Calculated properties

Within r²SCAN+rVV10, 121Sb Mössbauer spectroscopy of rhombohedral La<sub>8</sub>SbAs<sub>3</sub>Te<sub>4</sub> in No. 166 is found to have an isomer shift against InSb (Sb) of 1.17 mm/s, a quadrupole coupling (Sb) of -0.72 mm/s, a field gradient Vzz (Sb) of 1.65 ×10²¹ V/m² and a field gradient's asymmetry (Sb) of 0.00.
The 121Sb Mössbauer spectrum of ScNbSb in Pnma was studied in DFT (r2SCAN), where its isomer shift against InSb (Sb) equals 2.26 mm/s, its quadrupole coupling (Sb) equals -2.25 mm/s, its field gradient Vzz (Sb) equals 5.14 ×10²¹ V/m² and its field gradient's asymmetry (Sb) equals 0.58.
Within r²SCAN+rVV10, 121Sb Mössbauer spectroscopy of trigonal potassium yttrium copper antimonide KYCu<sub>2</sub>Sb<sub>2</sub> in No. 164 is found to have an isomer shift against InSb (Sb) of 1.80 mm/s, a quadrupole coupling (Sb) of 3.57 mm/s, a field gradient Vzz (Sb) of -8.14 ×10²¹ V/m² and a field gradient's asymmetry (Sb) of 0.00.
Within DFT (r2SCAN), 121Sb Mössbauer spectroscopy of monoclinic Li<sub>6</sub>Sb<sub>2</sub>S<sub>7</sub> in No. 12 is found to have an isomer shift against InSb (Sb) of -2.29 mm/s, a quadrupole coupling (Sb) of 4.00 mm/s, a field gradient Vzz (Sb) of -9.13 ×10²¹ V/m² and a field gradient's asymmetry (Sb) of 0.21.
121Sb Mössbauer spectroscopy of hexagonal nickel tin antimonide Ni<sub>2</sub>SnSb in No. 187 was studied in DFT (r2SCAN), where its isomer shift against InSb (Sb) equals 0.88 mm/s, its quadrupole coupling (Sb) equals -3.79 mm/s, its field gradient Vzz (Sb) equals 8.65 ×10²¹ V/m² and its field gradient's asymmetry (Sb) equals 0.00.
Within DFT (r2SCAN), 121Sb Mössbauer spectroscopy of monoclinic Mn<sub>13</sub>Al<sub>4</sub>Sb<sub>2</sub>Si<sub>2</sub>O<sub>28</sub> in No. 12 is found to have an isomer shift against InSb (Sb) of 7.50 mm/s, a quadrupole coupling (Sb) of 2.55 mm/s and a field gradient Vzz (Sb) of -5.81 ×10²¹ V/m².
Within r²SCAN+rVV10, 121Sb Mössbauer spectroscopy of monoclinic Sn<sub>4</sub>SbTeSe<sub>2</sub> in No. 10 is found to have an isomer shift against InSb (Sb) of -0.32 mm/s, a quadrupole coupling (Sb) of -1.54 mm/s, a field gradient Vzz (Sb) of 3.52 ×10²¹ V/m² and a field gradient's asymmetry (Sb) of 0.03.
The 121Sb Mössbauer spectrum of CsZnSbTe3 in Cmcm was studied in r²SCAN+rVV10, where its isomer shift against InSb (Sb) equals -6.56 mm/s, its quadrupole coupling (Sb) equals -1.12 mm/s, its field gradient Vzz (Sb) equals 2.56 ×10²¹ V/m² and its field gradient's asymmetry (Sb) equals 0.16.
121Sb Mössbauer spectroscopy of monoclinic BaAgSbSe<sub>3</sub> in No. 15 was studied in r²SCAN+rVV10, where its isomer shift against InSb (Sb) equals -3.56 mm/s, its quadrupole coupling (Sb) equals 9.81 mm/s, its field gradient Vzz (Sb) equals -22.4 ×10²¹ V/m² and its field gradient's asymmetry (Sb) equals 0.23.
Within r²SCAN+rVV10, 121Sb Mössbauer spectroscopy of rhombohedral SnSbSe in No. 166 is found to have an isomer shift against InSb (Sb) of -1.96 mm/s, a quadrupole coupling (Sb) of 2.81 mm/s, a field gradient Vzz (Sb) of -6.42 ×10²¹ V/m² and a field gradient's asymmetry (Sb) of 0.00.
Within r²SCAN+rVV10, 121Sb Mössbauer spectroscopy of monoclinic BaSb<sub>2</sub>F<sub>8</sub> in No. 12 is found to have an isomer shift against InSb (Sb) of -7.39 mm/s, a quadrupole coupling (Sb) of 13.25 mm/s, a field gradient Vzz (Sb) of -30.2 ×10²¹ V/m² and a field gradient's asymmetry (Sb) of 0.29.
Within r²SCAN+rVV10, 121Sb Mössbauer spectroscopy of monoclinic C<sub>7</sub>H<sub>5</sub>Cl<sub>6</sub>OSb in No. 11 is found to have an isomer shift against InSb (Sb) of 4.72 mm/s, a quadrupole coupling (Sb) of -5.46 mm/s, a field gradient Vzz (Sb) of 12.4 ×10²¹ V/m² and a field gradient's asymmetry (Sb) of 0.01.
The 121Sb Mössbauer spectrum of MgPd2Sb in P4/mmm was studied in DFT (r2SCAN), where its isomer shift against InSb (Sb) equals 0.68 mm/s, its quadrupole coupling (Sb) equals -3.75 mm/s, its field gradient Vzz (Sb) equals 8.55 ×10²¹ V/m² and its field gradient's asymmetry (Sb) equals 0.00.
121Sb Mössbauer spectroscopy of orthorhombic nickel palladium antimonide NiPd<sub>2</sub>Sb<sub>2</sub> in No. 72 was studied in DFT (r2SCAN), where its isomer shift against InSb (Sb) equals -0.24 mm/s, its quadrupole coupling (Sb) equals 3.04 mm/s, its field gradient Vzz (Sb) equals -6.92 ×10²¹ V/m² and its field gradient's asymmetry (Sb) equals 0.64.
The 121Sb Mössbauer spectrum of SrRu2Sb2 in I4/mmm was studied in DFT (r2SCAN), where its isomer shift against InSb (Sb) equals 1.59 mm/s, its quadrupole coupling (Sb) equals -6.53 mm/s, its field gradient Vzz (Sb) equals 14.9 ×10²¹ V/m² and its field gradient's asymmetry (Sb) equals 0.00.